Calculated properties

With DFT-r2SCAN, we obtain for PbZnIn2O6 (R3, No. 146) a total spin moment per formula unit of 0.00 μB.
With r2SCAN+rVV10, we obtain for Mo2PN4 (Fd-3m) a total spin moment per formula unit of 0.00 μB.
Calculations on Cu24Al7Sn (Imm2, No. 44) with DFT-r2SCAN yield a total spin moment per formula unit of 0.00 μB.
With DFT-r2SCAN, we obtain for Y3MnCo8 (R3m, No. 160) a total spin moment per formula unit of 14.33 μB.
With r2SCAN+rVV10, we obtain for CrPSe3 (P2_1/m, No. 11) a total spin moment per formula unit of 3.0 μB.
With AM05, we obtain for Bi2RuFeO6 (Pmm2) (remark: doubtful; another spin order may be lower) a total spin moment per formula unit of 3.29 μB.
Calculations on Tm2PdPtP2 (P-4m2, No. 115) with DFT-PBEsol (remark: another spin order may be lower) yield a total spin moment per formula unit of 3.36 μB.
With r2SCANh, we obtain for Mg16ZrTi7O32 (C2, No. 5) a total spin moment per formula unit of 0.00 μB.
Calculations on spinel CdCr2Se4 (Fd-3m) with rVV10 yield a total spin moment per formula unit of 6.00 μB.
With DFT-r2SCAN, we obtain for LaNiSi2 (Cmcm, No. 63) a total spin moment per formula unit of 0.00 μB.
With DFT-r2SCAN, we obtain for Fe7Ga3 (C2/m, No. 12) a total spin moment per formula unit of 17.72 μB.
Calculations on LuMnGa (Amm2, No. 38) with DFT-r2SCAN yield a total spin moment per formula unit of 0.00 μB.
Calculations on LaCu2InO5 (Pc, No. 7) with DFT-r2SCAN yield a total spin moment per formula unit of 0.00 μB.
With DFT-r2SCAN, we obtain for La3HoO4Te2 (P4mm, No. 99) (remark: 4f moments left out) a total spin moment per formula unit of 0.00 μB.
Calculations on Be2PH (R-3m, No. 166) with DFT-r2SCAN yield a total spin moment per formula unit of 0.00 μB.
With DFT-r2SCAN, we obtain for FeCo8Ir2 (C2/m, No. 12) a total spin moment per formula unit of 19.39 μB.
Calculations on Li2ZnB2 (R-3m, No. 166) with DFT-r2SCAN yield a total spin moment per formula unit of 0.00 μB.
Calculations on Y2S3 (yttrium(III) sulfide) (P-4m2, No. 115) with r2SCAN+rVV10 yield a total spin moment per formula unit of 0.00 μB.
Calculations on Mo3Sb7 (molybdenum antimonide) (Im-3m, No. 229) with DFT-PBEsol yield a total spin moment per formula unit of 0.00 μB.
With DFT-r2SCAN, we obtain for Co3Si (Fm-3m, No. 225) a total spin moment per formula unit of 4.30 μB.
Calculations on Fe3Pt2Co3 (P-4m2, No. 115) with DFT-PBE (remark: another spin order may be lower) yield a total spin moment per formula unit of 14.13 μB.
Calculations on CuO2Br (R-3m, No. 166) with DFT-r2SCAN (remark: another spin order may be lower) yield a total spin moment per formula unit of 1.16 μB.
Calculations on La2Be2O4Te (C222, No. 21) with DFT-PBE yield a total spin moment per formula unit of 0.00 μB.
Calculations on Ba2FeNi3P8 (P-4m2, No. 115) with DFT (LDA) (remark: another spin order may be lower) yield a total spin moment per formula unit of 0.93 μB.